{"compound": "Sr2GeF8", "space_group": "C2/m", "system": "conduction electrons", "method": "HSE06 + spin-orbit coupling", "Seebeck coefficient at 300 K (doping 1e+18 per cm³) [μV/K]": -439, "Seebeck coefficient at 300 K (doping 1e+19 per cm³) [μV/K]": -246, "Seebeck coefficient at 300 K (doping 1e+20 per cm³) [μV/K]": -87, "Seebeck coefficient at 300 K (doping 1e+21 per cm³) [μV/K]": -21}
{"compound": "Nb3S4 (10-10) on an YGe (111) substrate", "method": "r²SCAN+rVV10", "work of separation [J/m²]": 1.83, "shortest distance across [Å]": 2.46, "contact potential [eV]": -0.13}
{"compound": "Th3N3BrF2 (0001) surface", "space_group": "R-3m", "method": "r²SCAN+rVV10", "surface energy [J/m2]": 0.16}
{"compound": "FrRb2Ag3Sb2", "space_group": "R-3m", "system": "neutral Fr vacancy, 32-atom cell, from the pure elements", "method": "AM05", "remark": "doubtful: it includes the strain energy of another functional's geometry", "defect formation energy [eV]": 1.71}
{"compound": "Y8GaAs3Se4", "space_group": "R-3m", "method": "r²SCAN", "mean interband ε2 from 800 to 2500 nm": 9.4}
{"compound": "Lu4Se5S", "space_group": "P-1", "system": "constrained to the Y4Se5S lattice", "method": "r²SCAN", "remark": "without LO-TO splitting", "top optical phonon [cm-1]": 248}
{"compound": "Ta2PtSe2S4", "space_group": "C2/m", "method": "r²SCAN+rVV10", "bulk modulus [GPa]": 45}
{"compound": "Co3Ir5", "space_group": "C2/c", "method": "r²SCAN", "plasma frequency [eV]": 3.87, "rms Fermi velocity [×10⁵ m/s]": 2.92, "resistivity times mean free path [×10⁻¹⁶ Ω m²]": 10.5, "lowest plasma frequency [eV]": 3.43, "highest plasma frequency [eV]": 4.31, "resistivity times mean free path along best axis [×10⁻¹⁶ Ω m²]": 8.41}
{"compound": "FeAlBr6", "space_group": "Cm", "method": "HSE", "calculated band gap [eV]": 2.80}
{"compound": "MnTiNbAu", "space_group": "Cmm2", "method": "r²SCAN", "lattice constant a [Å]": 4.618, "lattice constant b [Å]": 4.619, "lattice constant c [Å]": 6.194, "density [g/cm³]": 9.869, "mean distance to the nearest neighbour [Å]": 2.745, "mean distance from Mn to its 14 nearest neighbours [Å]": 2.956}
{"compound": "Pb4S3Se", "space_group": "Pmmn", "system": "constrained to the Hg4S3Se lattice", "method": "GGA-PBEsol", "lowest optical phonon at the zone centre (negative if imaginary) [cm⁻¹]": 20.04}
{"compound": "CuAgCdSnSTe3", "space_group": "P1", "method": "HSE", "hole mass (harmonic mean over directions) [m_e]": 0.228, "energy of mixing from Ag2CdSnSTe3 and Cu2CdSnSTe3 in the Cm structure [meV/atom]": -0.204}
{"compound": "Fe2NiPt6", "space_group": "Fmmm", "method": "r²SCAN", "states at the Fermi level [per eV per atom]": 0.43}
{"compound": "Ni3Ru2Ir4", "space_group": "C2/m", "method": "r²SCAN", "unscreened plasma energy of free electrons [eV]": 4.77, "least unscreened plasma energy over polarisations [eV]": 3.61, "plasmonic quality −ε1/ε2 at 633 nm": 0.57, "sunlight absorbed by an opaque piece [%]": 24, "daylight through a 10 nm film [%]": 8, "width of hyperbolic range [eV]": 0.00}
{"compound": "3C-SiC", "system": "palladium diffusing interstitially, net charge 0", "method": "CCSD(T) embedded in RPA+", "remark": "this method missed its lab check", "migration barrier (in all three dimensions) [eV]": 2.11}
{"compound": "MgGa2SiN4", "space_group": "I-42m", "system": "neutral magnesium vacancy, Mg-rich", "method": "r²SCAN", "unrelaxed formation energy [eV]": 7.05, "change of net moment [μB]": 2}